Computed values

compound  method  remark  result
tetragonal MnF$_{2}$(100) covered by hexagonal Ru(10$\bar{1}$1)  r2SCAN+rVV10  this method failed a lab check: work of separation  interfacial work of separation 1.00 J m⁻²
cubic SrO(100) covered by orthorhombic ScAlN$_{2}$(010) [wurtzite (10-10)]  r2SCAN+rVV10  -  interfacial work of separation 1.15 J m⁻²; smallest cross-interface atomic separation 2.20 Å; interfacial dipole 1.72 eV